DFT results

r2SCAN+rVV10 run on Sb₂Te₃ (C2/m) finished: vibrational free energy (50 K) = 15 meV/atom, vibrational free energy (100 K) = 6 meV/atom, vibrational free energy (200 K) = -27 meV/atom, vibrational free energy (298 K) = -72 meV/atom, vibrational free energy (600 K) = -255 meV/atom, vibrational free energy (1000 K) = -558 meV/atom
r2SCAN shifted to the HSE06 gap + SOC run on BiIn2Se4 (P4/nnc) finished: refractive index at long wavelengths = 2.91, electronic permittivity = 8.48, refractive index at 589 nm = 3.84, birefringence at long wavelengths = 0.106, birefringence at 589 nm = 0.212, onset of direct absorption at 1 per μm = 2.08 eV
TASK run on CaSr₂As₂ (P3̄m1) finished: calculated band gap = 1.53 eV
r2SCAN run on AgZnIn (P3m1) finished: interband ε2 (0.5 eV) = 102, interband ε2 (0.75 eV) = 68, interband ε2 (1 eV) = 36, interband ε2 (1.25 eV) = 17, interband ε2 (1.5 eV) = 9.8, interband ε2 (2 eV) = 16